{"formula": "tetragonal V₃Ta₃C", "sg": "I4₁/amd, tetragonal", "xc": "r²SCAN", "r²SCAN fraction of the positive part of CTE(300 K) compensated by modes with γi < 0 [%]": 0.00, "mean linear thermal expansion coefficient at 300 K within the full quasi-harmonic approximation (r2SCAN) [ppm/°C]": 6.1, "thermal stress coefficient on Si (CTE from r2SCAN) [MPa/K]": 1.16}